{"compound": "ordered Cd0.5Hg0.5Se0.5Te0.5", "space_group": "P3m1", "system": "P_Se (site 1 of 3), sublattice concentration 1/9", "method": "WC", "remark": "doubtful: it includes the strain energy of another functional's geometry", "substitution energy [eV]": 1.31}
{"compound": "Al4MgSr", "space_group": "P-3m1", "system": "Cd_Mg, sublattice concentration 1/9", "method": "DFT-r2SCAN", "remark": "doubtful", "substitution energy [eV]": 0.47}